Computed values

At the DFT-r2SCAN level, Cs2TeSe4 (Cmcm) shows a unit cell volume (Z = 4) of 1025 Å³ and a volume per atom of 36.60 Å³.
According to PET-OMAD-S (machine-learned potential), Sr2AuO2Cl (R-3m) has a unit cell volume (hexagonal axes, 18 atoms) of 389.1 Å³.
At the DFT-r2SCAN level, Na4Al3Ti3O12Cl (P63) shows a unit cell volume of 863.9 Å³, a number of atoms in the cell of 46 and a volume per atom of 18.78 Å³.
At the B3LYP level, CsYZnSe3 (Cmcm) shows a unit cell volume (24 atoms) of 783.4 Å³.
At the MACE-MPA-0 (machine-learned potential) level, SrCaSnO4 (Cmcm) shows a unit cell volume of 413.2 Å³ and a number of atoms in the cell of 28.
According to DFT-r2SCAN, TaTiGe2Si2 (C2/m) has a unit cell volume (Z = 2) of 182.9 Å³.
At the DFT-r2SCAN level, Nb2Mo3Si (Cmmm) shows a unit cell volume of 189.7 Å³ and a number of atoms in the cell of 12.
According to DFT-r2SCAN, Sr2Nb6OF16 (I4/m) has a unit cell volume of 735.5 Å³ and a number of formula units Z of 2.
At the DFT (LDA) level, SnPtTe4 (P-1) shows a unit cell volume (Z = 1) of 162.2 Å³.
According to DFT-r2SCAN, VCrNiAl7 (I4/mmm) has a unit cell volume (40 atoms) of 562.8 Å³ and a volume per atom of 14.07 Å³.
According to DFT-PBEsol, GaHf5N8 (F-43m) has a unit cell volume (56 atoms) of 712.3 Å³.
According to Stillinger-Weber (force field), CdZn2S2Se (P3m1) has a unit cell volume of 133.4 Å³ and a number of formula units Z of 1.
According to SevenNet-l3i5 (machine-learned potential), CsSnClBr2 (Pmmm) has a unit cell volume of 192.4 Å³ and a number of formula units Z of 1.
At the r2SCAN0 level, perovskite LaInO3 shows a unit cell volume of 276.4 Å³, a number of atoms in the cell of 20 and a volume per atom of 13.82 Å³.
According to r2SCAN+rVV10, HoIBr2 (C2/m) has a unit cell volume (16 atoms) of 588.2 Å³ and a volume per atom of 36.76 Å³.
At the rev-vdW-DF2 level, TaSeS (P3m1) shows a unit cell volume of 124.6 Å³ and a number of atoms in the cell of 6.
At the DFT-r2SCAN level, IrAlO4 (P21/c) shows a unit cell volume of 117.8 Å³, a number of formula units Z of 2 and a volume per atom of 9.817 Å³.
At the rev-vdW-DF2 level, VMo2PtS8 (P2/m) shows a unit cell volume (12 atoms) of 214.4 Å³.
According to SevenNet-l3i5 (machine-learned potential), HfNbNi2 (P4/mmm) has a unit cell volume (4 atoms) of 61.93 Å³.
At the DFT-r2SCAN level, Pr2HgSi2 (P4/mbm) shows a unit cell volume of 241.0 Å³ and a number of atoms in the cell of 10.
At the DFT-r2SCAN level, Ca2MgNP (P4/mmm) shows a unit cell volume of 93.11 Å³, a number of atoms in the cell of 5 and a volume per atom of 18.62 Å³.
At the PET-OMat-S+D3(BJ) (machine-learned potential) level, ScI3 (P-31m) shows a unit cell volume (8 atoms) of 297.9 Å³.
At the DFT-r2SCAN level, ScAl3C3 (P63/mmc) shows a unit cell volume (Z = 2) of 162.1 Å³ and a volume per atom of 11.58 Å³.
According to PET-OMat-S (machine-learned potential), CrIr2 (Cmcm) has a unit cell volume (12 atoms) of 162.5 Å³.
According to DFT-r2SCAN, In2S3 (R-3) has a unit cell volume (hexagonal axes) of 693.0 Å³, a number of atoms in the cell of 30 and a volume per atom of 23.10 Å³.
According to DFT-HSE06, Ti4AgZn (P4/mmm) has a unit cell volume (Z = 1) of 99.76 Å³ and a volume per atom of 16.63 Å³.
According to DFT-PBE, ZrSi5N8 (R-3m) has a unit cell volume (hexagonal axes) of 395.6 Å³ and a number of atoms in the cell of 42.
At the DFT-PBE level, CuO (I4/mmm) shows a unit cell volume of 46.56 Å³ and a number of atoms in the cell of 4.
According to DFT-r2SCAN, Cr3B2 (P4/mbm) has a unit cell volume of 88.90 Å³, a number of formula units Z of 2 and a volume per atom of 8.890 Å³.
At the DFT-PBEsol level, Rh2NiCu2Al5 (Cm) shows a unit cell volume (20 atoms) of 278.1 Å³.
At the optB88-vdW level, TiMoN (I41md) shows a unit cell volume of 144.9 Å³ and a number of formula units Z of 4.
At the DFT-PBEsol level, Ru2CuAl3 (Cmmm) shows a unit cell volume (Z = 2) of 156.7 Å³.